GaLiMg2 (space group Fm-3m) | r2SCAN meta-GGA | total spin moment: 0.00 μB per formula unit
Ga3U (space group P4/mmm) | DFT-LDA (remark: not the ground state) | total spin moment: 0.00 μB per formula unit
HfInTiZn (space group P4mm) | r2SCAN meta-GGA | total spin moment: 1.26 μB per formula unit
Mo2SiS6 (space group P-3m1) | optB86b-vdW | total spin moment: 0.00 μB per formula unit
MnI2 (manganese(II) iodide) (space group P4/mmm) | DFT-LDA (remark: not the ground state) | total spin moment: 4.83 μB per formula unit
CdGaSbTe (space group Pmn21) | r2SCAN meta-GGA | total spin moment: 0.00 μB per formula unit
O6V3Zn (space group R3) | r2SCAN meta-GGA | total spin moment: 5.0 μB per formula unit
BrEuF4Y (space group P4/nmm) | r2SCAN meta-GGA (remark: the magnetic order is undecided) | total spin moment: 7.0 μB per formula unit
Mn2Ni6Pd (space group C2/m) | AM05 (remark: another spin order may be lower) | total spin moment: 10.41 μB per formula unit
Ge5As5P16 (space group P-1) | r2SCAN+rVV10 | total spin moment: 0.00 μB per formula unit
CuKS (space group Pnma) | r2SCAN+rVV10 | total spin moment: 0.00 μB per formula unit
Cr2HfCN2 (space group P3m1) | DFT (PBEsol) (remark: another spin order may be lower) | total spin moment: 4.46 μB per formula unit
L12 Ni3Pt (space group Pm-3m) | DFT (PBEsol) | total spin moment: 2.42 μB per formula unit
Cr3Fe (space group Fm-3m) | r2SCAN meta-GGA (remark: not the ground state) | total spin moment: 2.29 μB per formula unit
AlCo9 (space group P4/m) | r2SCAN meta-GGA | total spin moment: 16.63 μB per formula unit
layered lithium chromium oxide (space group R-3m) | HSE06 hybrid DFT (remark: other calculations of this phase find no net moment) | total spin moment: 3.0 μB per formula unit
calcite-type FeBO3 (space group R-3c) | DFT-LDA | total spin moment: 1.0 μB per formula unit
Al3Mn2Ni (space group P4/mmm) | LAK (remark: other calculations of this phase find no net moment) | total spin moment: 5.31 μB per formula unit
AuCuNi8 (space group C2/m) | PBEsol+SOC (remark: another spin order may be lower) | total spin moment: 4.31 μB per formula unit
Mo2O5 (molybdenum pentoxide) (space group Cmmm) | DFT (PBEsol) | total spin moment: 0.00 μB per formula unit
Ir2O12Sr7Yb (space group R32) | r2SCAN meta-GGA | total spin moment: 2.00 μB per formula unit
AuGe16In16Te47 (space group Cm) | r2SCAN+rVV10 (remark: the magnetic order is undecided) | total spin moment: 1.00 μB per formula unit
Ca2CrRh3 (space group R-3m) | r2SCAN meta-GGA | total spin moment: 0.00 μB per formula unit
ReBeP (space group I4mm) | r2SCAN meta-GGA | total spin moment: 0.00 μB per formula unit